Simulation summary

According to r²SCAN+rVV10 with HSE06 band edges, Sr on the Ag site (SrAg) in tetragonal YAgTe2 (P-42_1m, No. 113) (in the growth limit that most favours this defect) has a defect formation energy at the valence band maximum (q = +1) of 1.06 eV, a defect formation energy at the valence band maximum (q = 0) of 2.48 eV and a defect formation energy at the valence band maximum (q = -1) of 4.34 eV. At the r²SCAN+rVV10 level, cubic Fr2LiEuI6 (Fm-3m, No. 225) shows a distance between the nearest lithium and iodine atoms of 2.92 Å, a distance between the nearest europium and iodine atoms of 3.08 Å and a distance between the nearest francium and iodine atoms of 4.24 Å. According to r²SCAN, PtAgAu6 (P4/mmm) has a resistivity–mean free path product along the worst axis of 15.8 ×10⁻¹⁶ Ω m². According to GGA-PBEsol, tetragonal Nb16N17 (I-4m2, No. 119) has a net spin moment of 0.00 Bohr magnetons per atom. According to r²SCAN, hexagonal Nb2Co3Zn (P6_3/mmc, No. 194) has a volume scaling exponent of the magnetic moment of 1.19 and a hydrostatic bulk modulus of 183 GPa. According to r²SCAN, rhombohedral Y3Ir8In (R3m, No. 160) has an Y-4d N(EF) per eV per Y atom of 0.45, an Ir-5d N(EF) per eV per Ir atom of 1.11, an In-5s N(EF) per eV per In atom of 0.35 and an In-5p N(EF) per eV per In atom of 0.16. At the PET-OMAD-S (machine-learned potential) level, tetragonal MgTaRh2 (I4/mmm, No. 139) shows a heat of formation of -0.55 eV per atom. According to r²SCAN, La2YAs2 (P4/mbm) has an asymptotic Curie temperature of 63 K.